First-principles data

[GGA-PBEsol] Fe5Co4 intermetallic (#139): average transport spin polarization P (phonon scattering only) = 92 %, highest spin polarisation of the phonon-limited conductivity along any direction = 94 %, magnitude of the mean phonon-limited current spin polarization = 92 %, lowest principal resistivity ρ_min at 300 K (phonon scattering only) = 2.60 μΩ-cm